First-principles data

AgZnInTe3 in I-42d, carriers: electrons by HSE06 with spin-orbit coupling where it matters, at 300 K -> density of states effective mass for electrons m_de with the HSE06 hybrid functional 0.09 m_e
Ga2GeSe in I-42d by HSE06 with spin-orbit coupling where it matters, at 300 K -> density of states effective mass for electrons m_de with the HSE06 hybrid functional 0.07 m_e
c-Zr3N4 in I-43d by HSE06 with spin-orbit coupling where it matters, at 300 K -> density of states effective mass for electrons m_de with the HSE06 hybrid functional 0.64 m_e